First-principles data

According to r2SCAN with spin-orbit coupling, by independent particles and with the shift to HSE06's gap, where absorption reaches 1 per μm, cubic Na₁₆In₄GeTe₁₂ [I23] (gap: HSE06, wavelength: 248, thickness: 500) has an absorption onset (α = 1 μm⁻¹) with SOC of 1.70 eV.